Computed values

Pb₂SbCl [P6₃/mmc] was studied in r2SCAN+rVV10, where its total magnetic moment equals 0.00 μB per formula unit.
Fe₂Ru₉Cu [P4/mmm] was studied in rMS-RPBEl (remark: another spin order may be lower), where its magnetic moment per formula unit equals 1.33 μB.
Within DFT (r2SCAN), LaGd₄Y₃O₈Te₂F₄ [P4mm] is found to have a magnetic moment per formula unit of 0.00 μB.
CsW₂O₆F [C2] was studied in r2SCAN+rVV10, where its magnetic moment per formula unit equals 0.00 μB.
Within DFT (r2SCAN), Sr2CrRuO8 [I-4m2] is found to have a net magnetic moment of 0.00 μB/formula unit.
Within r2SCAN+U, MnTeO3 [Pnma] is found to have a net moment per formula unit of 0.00 μB.
Within DFT (r2SCAN), V₆MoTc₂ [I4/mmm] is found to have a magnetic moment of 0.00 μB per formula unit.
Co₂TiSnO₆ [R3] was studied in r2SCAN+rVV10 (remark: another spin order may be lower), where its total magnetization per formula unit equals 6.0 μB.